{"formula": "trigonal Cu2NaSb2Sr", "sg": "P-3m1", "case": "temperature: 300", "xc": "self-consistent phonons (a learned potential corrected by r²SCAN+rVV10, on DFT's structure as the potential relaxed it when warm)", "vibrational entropy at 300 K from SCPH with an r2SCAN-corrected machine-learning potential [J/(mol K)]": 244.8, "onset temperature of phonon stability (SCPH, ML potential corrected to r²SCAN) [K]": 0.0, "anharmonicity measure σ^A at 300 K without zero-point motion (SCPH, r2SCAN-corrected potential)": 0.23}
{"formula": "tetragonal Nb5O9Sr2", "sg": "P4/mmm", "case": "temperature: 300", "xc": "self-consistent phonons (a learned potential corrected by r²SCAN, on DFT's structure as the potential relaxed it when warm)", "vibrational entropy at 300 K from SCPH with an r2SCAN-corrected machine-learning potential [J/(mol K)]": 350, "anharmonicity measure σ^A at 300 K without zero-point motion (SCPH, r2SCAN-corrected potential)": 0.18}
{"formula": "orthorhombic Sn2Ti", "sg": "Fddd", "case": "temperature: 300", "xc": "self-consistent phonons (a learned potential corrected by r²SCAN, on DFT's structure as the potential relaxed it when warm)", "vibrational entropy at 300 K from SCPH with an r2SCAN-corrected machine-learning potential [J/(mol K)]": 118.5, "onset temperature of phonon stability (SCPH, ML potential corrected to r²SCAN) [K]": 0.0, "anharmonicity measure σ^A at 300 K without zero-point motion (SCPH, r2SCAN-corrected potential)": 0.21}
{"formula": "Ti5TaC6", "sg": "C2/m", "case": "temperature: 300", "xc": "self-consistent phonons (a learned potential corrected by r²SCAN, on DFT's structure as the potential relaxed it when warm)", "vibrational entropy at 300 K from SCPH with an r2SCAN-corrected machine-learning potential [J/(mol K)]": 164, "onset temperature of phonon stability (SCPH, ML potential corrected to r²SCAN) [K]": 0.0, "anharmonicity measure σ^A at 300 K without zero-point motion (SCPH, r2SCAN-corrected potential)": 0.12}
{"formula": "rhombohedral AlZn4", "sg": "R-3m", "case": "temperature: 300", "xc": "self-consistent phonons (a learned potential corrected by r²SCAN, on DFT's structure as the potential relaxed it when warm)", "vibrational entropy at 300 K from SCPH with an r2SCAN-corrected machine-learning potential [J/(mol K)]": 189.5, "onset temperature of phonon stability (SCPH, ML potential corrected to r²SCAN) [K]": 0.0, "anharmonicity measure σ^A at 300 K without zero-point motion (SCPH, r2SCAN-corrected potential)": 0.35}
{"formula": "triclinic N2OTi2", "sg": "P1", "xc": "self-consistent phonons (a learned potential corrected by r²SCAN, on DFT's structure as the potential relaxed it when warm)", "vibrational entropy at 300 K from SCPH with an r2SCAN-corrected machine-learning potential [J/(mol K)]": 73.5, "SCPH lattice vibrational free energy at 300 K (r2SCAN-corrected machine-learned force field) [meV/atom]": 58.5, "mean atomic volume at 300 K by SCPH with an r²SCAN-corrected machine-learned force field [Å^3/atom]": 10.58, "degree of anharmonicity at 300 K (SCPH, machine-learned potential corrected to r2SCAN)": 0.232}